First-principles data

DFT (r2SCAN) run on IrRhCaP2 [C2/m] finished: average Bader volume of Ca = 13.6 Å^3, average Bader volume of Rh = 19.0 Å^3, average Bader volume of Ir = 19.2 Å^3, average Bader volume of P = 18.4 Å^3
DFT (r2SCAN) run on MgCr2O4 [Fd-3m] finished: Curie-Weiss temperature θ_CW = -196 K; vs lab value: Curie-Weiss temperature -350 K
DFT (r2SCAN) run on argyrodite Li6O5PCl finished: Kurtz–Perry effective second-harmonic generation coefficient d_KP = 0.27 pm/V, maximum SHG coefficient d for parallel pump and harmonic polarizations = 0.37 pm/V, refraction index = 1.61, Miller δ = 0.066 pm/V
hybrid DFT (HSE06) run on AlCdB4 [Immm] finished: theoretical bandgap energy = 0.00 eV
DFT (r2SCAN) run on La3TeO9B [P6_3] finished: elastic stiffness constant C11 = 171 GPa, elastic stiffness constant C12 = 80.0 GPa, elastic stiffness constant C13 = 85.1 GPa, elastic stiffness constant C33 = 169 GPa, elastic stiffness constant C44 = 54.7 GPa
DFT (r2SCAN) run on 4H-silicon carbide [P6_3mc] finished: hole eff. mass (ab plane) = 1.2 m0, hole effective mass along the c axis = 1.4 m0; vs lab value: hole mass 0.66 m_e (4H, in the basal plane, uppermost valence band, optically detected cyclotron resonance), hole mass 1.75 m_e (4H, along c, 298 K)
r2SCAN+rVV10 run on Y5SnTe5 [C2/m] finished: Y–Sn nearest-neighbor distance = 3.02 Å, Y–Te nearest-neighbor distance = 3.03 Å
HSE06+D3(BJ) run on Ge2STeSe2 [Cm], lattice fixed to that of Si2STeSe2 finished: theoretical direct gap E_g,dir = 1.371 eV
DFT (r2SCAN) run on Sr3RhCmO6 [R-3c] finished: theoretical E_g (with SOC) = 2.18 eV
DFT (r2SCAN) run on IrZr3C [Cmcm] finished: bulk modulus B = 168 GPa
DFT (PBEsol) run on PbSi4C5 [R3m] finished: minimum optical phonon frequency ω_min at the Γ point (imaginary modes negative) = 75.86 cm^-1
r2SCAN+rVV10 run on AlInSe2(1 1 0) slab [C2/c] finished: WF = 4.53 eV
r2SCAN+rVV10 with HSE06 band edges run on CaI2 (0001) on ThCl4 (100) finished: valence band offset ΔE_v (positive if lower in the substrate) = 2.42 eV, conduction band offset ΔE_c (positive if lower in the substrate) = 1.63 eV
DFT (r2SCAN) run on CaMg4Au2 [P42/mnm] finished: plasma energy = 5.00 eV, RMS Fermi velocity = 7.76 ×10⁵ m/s, ρλ = 15.9 ×10⁻¹⁶ Ω m², lowest plasma frequency ω_p = 4.50 eV, maximum plasma energy ħω_p = 5.87 eV, resistivity scaling figure of merit ρλ for the best axis = 12.0 ×10⁻¹⁶ Ω m²
DFT (r2SCAN) run on Ca3P4 [Fdd2], at 600 K finished: cubic-to-harmonic force ratio in percent at classical thermal displacements = 28, four-phonon scattering as a percentage of all scattering of heat-carrying phonons = 9, Wigner coherence term as a percentage of total κ_L = 17
DFT (r2SCAN) run on InAg4Ba [F-43m] finished: mean atomic volume = 22.7 Å³ per atom
r2SCAN shifted to the HSE06 gap with spin–orbit coupling run on Hg5At2 [C2/m] finished: theoretical onset energy in excess of the band gap E_g = 0.51 eV, direct absorption edge (α = 10 μm⁻¹) = 1.26 eV, direct-transition absorption coefficient α(589 nm) = 52 per μm, ideal solar cell efficiency η (thickness L = 0.5 μm, direct absorption) = 0.9 %
r2SCAN shifted to the HSE06 gap run on Bi2CaO5 [C2/c] finished: refractive index n_b at 589 nm = 2.16, RI at 589 nm (vibration direction 35° from a) = 2.10, refractive index n for 589 nm light polarised at 36° to the c axis = 2.27
DFT (r2SCAN) run on Ga7Au3Yb [R-3c] finished: plasma energy = 3.72 eV, RMS Fermi velocity = 4.68 ×10⁵ m/s, ρλ = 17.6 ×10⁻¹⁶ Ω m², lowest plasma frequency ω_p = 3.00 eV, maximum plasma energy ħω_p = 4.03 eV, resistivity scaling figure of merit ρλ for the best axis = 15.8 ×10⁻¹⁶ Ω m²
DFT (r2SCAN) run on Bi2IrSc4 [I4/mcm] finished: total spin moment (SOC included) = 0.79 μB per formula unit
DFT (r2SCAN) run on Heusler Fe2TiSn [Fm-3m] finished: max. phonon frequency = 263 cm^-1, centroid of the phonon DOS = 191 cm^-1, equivalent Debye temperature for the first phonon frequency moment = 366 K, widest gap in the phonon density of states = 0 cm^-1, zero-point energy correction = 35.5 meV/atom, constant-volume specific heat capacity at 298 K = 0.333 J g⁻¹ K⁻¹
r2SCAN+U run on TiMgCuNaO4 [P2_1/m] finished: calculated density = 4.22 g/cm³, E_hull (compound itself excluded from the hull) = 13 meV/atom
SOGGA run on Pt3Ti2Mg [P4/mmm] finished: mean atomic volume = 15.0 Å³ per atom
r2SCAN+rVV10 run on Bi4Ba3Cs2 [P2_1/c] finished: E_form = -0.91 eV atom⁻¹